When Zn2Be3Ir4 in #139 is calculated with r²SCAN, the net magnetic moment is 0.00 μB/formula unit. We ran r2SCAN+D4 on Zr2Se in #194 and found that its net magnetic moment is 0.00 μB/formula unit. When Ag3GaI4 in P63/mmc is calculated with r2SCAN+rVV10, the net magnetic moment is 0.00 μB/formula unit. We ran r2SCAN+U+rVV10 on FeCl3 in #44 and found that its net magnetic moment is 0.00 μB/formula unit. We ran r²SCAN on Al4PtNiCo10 in #44 (remark: doubtful: the cells may be in different spin or electronic states, so their differences needn't come from the stated change; another spin order may be lower) and found that its net magnetic moment is 15.09 μB/formula unit. We ran r²SCAN on TaW4Si9P in I4mm and found that its net magnetic moment is 0.00 μB/formula unit. We ran r²SCAN on InAu5Sr in #119 and found that its net magnetic moment is 0.00 μB/formula unit. We ran r²SCAN on Hf6Mn3NiIr2 in Immm (remark: another spin order may be lower) and found that its net magnetic moment is 1.44 μB/formula unit. When PdCo4Fe5 in #123 is calculated with GGA-PBEsol (remark: another spin order may be lower), the net magnetic moment is 20.91 μB/formula unit. When Mn7Ag2Ru3 in #156 is calculated with GGA-PBEsol (remark: another spin order may be lower), the net magnetic moment is 1.25 μB/formula unit. We ran r²SCAN on NiPO4 in #109 (remark: another spin order may be lower) and found that its net magnetic moment is 1.00 μB/formula unit. We ran r2SCAN+rVV10 on Sn3GeSe4 in #26 and found that its net magnetic moment is 0.00 μB/formula unit.